Formula, Space group, Theory, Result, observed
Tl2MnPaS4, P2/m, DFT (r2SCAN), E_above_hull 69 meV per atom; cohesive energy per atom 4.33 eV/atom; N(EF) 0.21 per eV per atom; band-structure Sommerfeld coefficient γ_band 3.92 mJ/(mol K²); crystallographic density Dx 6.84 g/cm³; spin-orbit-corrected formation energy per atom -1.104 eV/atom, -
Sc3Al, P6_3/mmc, DFT (r2SCAN), E_above_hull 0.0 meV per atom; cohesive energy per atom 4.21 eV/atom; N(EF) 0.84 per eV per atom; band-structure Sommerfeld coefficient γ_band 7.92 mJ/(mol K²); crystallographic density Dx 3.08 g/cm³, -
HfMnPt2, P4/mmm, DFT (r2SCAN), E_above_hull 67 meV per atom; cohesive energy per atom 6.16 eV/atom; N(EF) 0.44 per eV per atom; band-structure Sommerfeld coefficient γ_band 4.12 mJ/(mol K²); crystallographic density Dx 15.61 g/cm³; spin-orbit-corrected formation energy per atom -0.906 eV/atom, -
Mn2FeIrP2, Pmc2_1, DFT (r2SCAN), E_above_hull 19 meV per atom; cohesive energy per atom 4.73 eV/atom; N(EF) 0.56 per eV per atom; band-structure Sommerfeld coefficient γ_band 7.92 mJ/(mol K²); crystallographic density Dx 9.02 g/cm³; spin-orbit-corrected formation energy per atom -0.558 eV/atom, -
Sc5Rh, C2/m, DFT (r2SCAN), E_above_hull 58 meV per atom; cohesive energy per atom 4.59 eV/atom; N(EF) 0.76 per eV per atom; band-structure Sommerfeld coefficient γ_band 10.74 mJ/(mol K²); crystallographic density Dx 4.10 g/cm³, -
ordered ScTe0.5Se0.5, R-3m, DFT (r2SCAN), E_above_hull 58 meV per atom; cohesive energy per atom 4.77 eV/atom; N(EF) 0.56 per eV per atom; band-structure Sommerfeld coefficient γ_band 2.64 mJ/(mol K²); crystallographic density Dx 5.39 g/cm³; spin-orbit-corrected formation energy per atom -1.547 eV/atom, -
BaCd2SbP, P3m1, r²SCAN+rVV10, E_above_hull 35 meV per atom; cohesive energy per atom 2.93 eV/atom; N(EF) 0.005 per eV per atom; band-structure Sommerfeld coefficient γ_band 0.055 mJ/(mol K²); crystallographic density Dx 5.96 g/cm³; spin-orbit-corrected formation energy per atom -0.683 eV/atom, -
Ba2PdP2, C2/m, r²SCAN+rVV10, E_above_hull 58 meV per atom; cohesive energy per atom 4.31 eV/atom; N(EF) 0.50 per eV per atom; band-structure Sommerfeld coefficient γ_band 5.90 mJ/(mol K²); crystallographic density Dx 5.56 g/cm³, -
LaNbB4, P6/mmm, DFT (r2SCAN), E_above_hull 40 meV per atom; cohesive energy per atom 6.49 eV/atom; N(EF) 0.16 per eV per atom; band-structure Sommerfeld coefficient γ_band 2.22 mJ/(mol K²); crystallographic density Dx 6.78 g/cm³, -
LaCu3Al5, Cmcm, DFT (r2SCAN), E_above_hull 51 meV per atom; cohesive energy per atom 4.09 eV/atom; N(EF) 0.21 per eV per atom; band-structure Sommerfeld coefficient γ_band 4.41 mJ/(mol K²); crystallographic density Dx 4.97 g/cm³, -
CoPd3Pt4, I4/mmm, DFT (r2SCAN), E_above_hull 10 meV per atom; cohesive energy per atom 5.05 eV/atom; N(EF) 0.89 per eV per atom; band-structure Sommerfeld coefficient γ_band 16.88 mJ/(mol K²); crystallographic density Dx 16.29 g/cm³; spin-orbit-corrected formation energy per atom -0.075 eV/atom, -
ZrFe2BC, Cmcm, DFT (r2SCAN), E_above_hull 149 meV per atom; cohesive energy per atom 6.16 eV/atom; N(EF) 0.36 per eV per atom; band-structure Sommerfeld coefficient γ_band 4.20 mJ/(mol K²); crystallographic density Dx 6.84 g/cm³, -
MnSn3, Cmce, DFT (r2SCAN), E_above_hull 73 meV per atom; cohesive energy per atom 3.20 eV/atom; N(EF) 0.48 per eV per atom; band-structure Sommerfeld coefficient γ_band 4.56 mJ/(mol K²); crystallographic density Dx 7.08 g/cm³; spin-orbit-corrected formation energy per atom 0.050 eV/atom, -
Pd2CuAu3In3, P-62m, DFT (r2SCAN), E_above_hull 77 meV per atom; cohesive energy per atom 3.55 eV/atom; N(EF) 0.27 per eV per atom; band-structure Sommerfeld coefficient γ_band 5.76 mJ/(mol K²); crystallographic density Dx 12.83 g/cm³; spin-orbit-corrected formation energy per atom -0.263 eV/atom, -
BiMn7O12, Cm, DFT (r2SCAN), E_above_hull 30 meV per atom; cohesive energy per atom 4.91 eV/atom; N(EF) 0.16 per eV per atom; band-structure Sommerfeld coefficient γ_band 7.4 mJ/(mol K²); crystallographic density Dx 6.30 g/cm³; spin-orbit-corrected formation energy per atom -1.940 eV/atom, -
BaYbCu2P2, P-3m1, DFT (r2SCAN), E_above_hull 0.0 meV per atom; cohesive energy per atom 4.08 eV/atom; N(EF) 0.70 per eV per atom; band-structure Sommerfeld coefficient γ_band 9.96 mJ/(mol K²); crystallographic density Dx 6.84 g/cm³; spin-orbit-corrected formation energy per atom -0.977 eV/atom, -
LaAgO3, R-3c, DFT (r2SCAN), E_above_hull 121 meV per atom; cohesive energy per atom 4.94 eV/atom; N(EF) 0.16 per eV per atom; band-structure Sommerfeld coefficient γ_band 1.90 mJ/(mol K²); crystallographic density Dx 7.26 g/cm³, -
Na2InNpSe4, P2/m, r²SCAN+rVV10, E_above_hull 37 meV per atom; cohesive energy per atom 3.92 eV/atom; N(EF) 0.14 per eV per atom; band-structure Sommerfeld coefficient γ_band 2.56 mJ/(mol K²); crystallographic density Dx 5.86 g/cm³; spin-orbit-corrected formation energy per atom -1.313 eV/atom, -
Co2IrGa3, P4/mmm, DFT (r2SCAN), E_above_hull 40 meV per atom; cohesive energy per atom 4.46 eV/atom; N(EF) 0.25 per eV per atom; band-structure Sommerfeld coefficient γ_band 3.48 mJ/(mol K²); crystallographic density Dx 11.58 g/cm³; spin-orbit-corrected formation energy per atom -0.265 eV/atom, -
Rb4Ce3InSe8, R-3m, r²SCAN+rVV10, E_above_hull 51 meV per atom; cohesive energy per atom 4.28 eV/atom; N(EF) 0.36 per eV per atom; band-structure Sommerfeld coefficient γ_band 13.8 mJ/(mol K²); crystallographic density Dx 4.91 g/cm³, -
filled skutterudite SmFe4P12, -, DFT (r2SCAN), E_above_hull 17 meV per atom; N(EF) 0.37 per eV per atom; band-structure Sommerfeld coefficient γ_band 15.0 mJ/(mol K²); crystallographic density Dx 5.27 g/cm³, Sommerfeld coefficient = 371 mJ/(mol K²)
ScMn3P2, C2/m, DFT (r2SCAN), E_above_hull 83 meV per atom; cohesive energy per atom 4.20 eV/atom; N(EF) 0.40 per eV per atom; band-structure Sommerfeld coefficient γ_band 5.70 mJ/(mol K²); crystallographic density Dx 5.49 g/cm³, -
Ba2Au4ZnGa3, P-4m2, DFT (r2SCAN), E_above_hull 10 meV per atom; cohesive energy per atom 3.38 eV/atom; N(EF) 0.61 per eV per atom; band-structure Sommerfeld coefficient γ_band 14.4 mJ/(mol K²); crystallographic density Dx 9.75 g/cm³; spin-orbit-corrected formation energy per atom -0.619 eV/atom, -
Ba6O5F, C2/m, DFT (r2SCAN), E_above_hull 24 meV per atom; cohesive energy per atom 5.08 eV/atom; N(EF) 0.19 per eV per atom; band-structure Sommerfeld coefficient γ_band 5.3 mJ/(mol K²); crystallographic density Dx 6.02 g/cm³, -
Ti5Ni2Zn4, Pbam, DFT (r2SCAN), E_above_hull 0.0 meV per atom; cohesive energy per atom 3.84 eV/atom; N(EF) 0.65 per eV per atom; band-structure Sommerfeld coefficient γ_band 16.8 mJ/(mol K²); crystallographic density Dx 6.43 g/cm³, -
ZrRh6Si4, P-6m2, DFT (r2SCAN), E_above_hull 0.0 meV per atom; cohesive energy per atom 6.15 eV/atom; N(EF) 0.34 per eV per atom; band-structure Sommerfeld coefficient γ_band 8.8 mJ/(mol K²); crystallographic density Dx 8.81 g/cm³, -
K2Ni2USe4, P-1, DFT (r2SCAN), E_above_hull 43 meV per atom; cohesive energy per atom 4.08 eV/atom; N(EF) 0.26 per eV per atom; band-structure Sommerfeld coefficient γ_band 5.49 mJ/(mol K²); crystallographic density Dx 5.62 g/cm³; spin-orbit-corrected formation energy per atom -1.129 eV/atom, -
Sc2Ni2Rh4C, I4/mmm, DFT (r2SCAN), E_above_hull 0.0 meV per atom; cohesive energy per atom 5.82 eV/atom; N(EF) 0.52 per eV per atom; band-structure Sommerfeld coefficient γ_band 11.07 mJ/(mol K²); crystallographic density Dx 8.84 g/cm³, -
Ca2Cu3Ge2, C2/m, DFT (r2SCAN), E_above_hull 107 meV per atom; cohesive energy per atom 3.71 eV/atom; N(EF) 0.29 per eV per atom; band-structure Sommerfeld coefficient γ_band 4.76 mJ/(mol K²); crystallographic density Dx 5.46 g/cm³, -
SrRhZnGa, R3m, DFT (r2SCAN), E_above_hull 61 meV per atom; cohesive energy per atom 3.41 eV/atom; N(EF) 0.45 per eV per atom; band-structure Sommerfeld coefficient γ_band 4.24 mJ/(mol K²); crystallographic density Dx 6.08 g/cm³, -
NdGa2Al2, I4/mmm, DFT (r2SCAN), E_above_hull 4 meV per atom; N(EF) 0.40 per eV per atom; band-structure Sommerfeld coefficient γ_band 4.75 mJ/(mol K²); crystallographic density Dx 5.72 g/cm³, -
U2Co3Si, P6_3/mmc, DFT (r2SCAN), E_above_hull 0.0 meV per atom; cohesive energy per atom 5.35 eV/atom; N(EF) 0.83 per eV per atom; band-structure Sommerfeld coefficient γ_band 11.76 mJ/(mol K²); crystallographic density Dx 13.39 g/cm³; spin-orbit-corrected formation energy per atom -0.424 eV/atom, -